According to r2SCAN, Li2HgSiSSe3 (Cm) has a unit cell volume (16 atoms) of 369.8 Å³.
At the optPBE-vdW level, Ga2Al10As3P5Sb4 (Cm) shows a unit cell volume (48 atoms) of 1186 Å³.